First-principles data

Be2Os2Sr (space group I4/mmm) was studied in SCAN, where its volume of the conventional unit cell equals 167.1 Å³ and its number of formula units Z equals 2.
Within HSE, CTi2 (space group P-3m1) is found to have a volume of the conventional unit cell of 39.29 Å³ and a number of formula units Z of 1.
Bi2Ag2PbCa (space group Cm) was studied in MACE-MPA-0 (machine-learned potential), where its volume of the conventional unit cell (Z = 2) equals 336.8 Å³.
LaBaO2 (space group P-3m1) was studied in r²SCAN, where its volume of the conventional unit cell equals 1752 Å³ and its number of formula units Z equals 20.
Within r²SCAN+rVV10, Hg2NiCo (space group P4/mmm) (remark: not the ground state) is found to have a volume of the conventional unit cell of 61.10 Å³, a number of atoms in the cell of 4 and a volume per atom of 15.27 Å³.
Within GGA-PBEsol, Cd3Pd2La (space group P6/mmm) is found to have a volume of the conventional unit cell (Z = 1) of 125.2 Å³ and a volume per atom of 20.86 Å³.
BiZn2Au (space group P-3m1) was studied in r²SCAN+rVV10, where its volume of the conventional unit cell (Z = 2) equals 159.8 Å³ and its volume per atom equals 19.97 Å³.
Within r²SCAN, Al8Cr4La (space group I4/mmm) is found to have a volume of the conventional unit cell of 438.1 Å³ and a number of formula units Z of 2.